Calculated properties

- AlIrBr6 (space group C2, monoclinic): r2SCAN with spin–orbit coupling spin-splitting energy ΔE (VB) 5 meV, linear spin-splitting coefficient for holes 0.10 eV Å, spin splitting Δ_CB 0.00 meV
- Tl2In10SnGe2Te19 (space group C2, monoclinic): r2SCAN+rVV10 net spin moment 0.00 μB/atom
- MgZnO2 (space group Pmc21): HSE calculated energy gap 3.86 eV; vs expt.: Mg0.5Zn0.5O (alloy): band gap 4.5 eV (film, metastable solid solution)
- Mg2Ge(110) with a SnO2(110) overlayer: r2SCAN+rVV10 with HSE06 band edges VBM of SnO2 relative to Mg2Ge -3.53 eV, CBM of SnO2 relative to Mg2Ge -1.10 eV
- Sc4SbTeS3 (space group Cm, monoclinic): PET-OMat-S (machine-learned potential) bulk modulus B 60 GPa
- MgPtZn3 (space group Cmcm): r²SCAN mean net atomic charge of Mg from Bader analysis 1.54 e, mean net atomic charge of Pt from Bader analysis -1.50 e, mean net atomic charge of Zn from Bader analysis -0.01 e
- Li2V3AlC28S8 (space group R-3): r²SCAN G 63 GPa, Young's modulus E 154 GPa
- MnNiAs4 (space group P2/m): r²SCAN net spin moment 0.00 μB/atom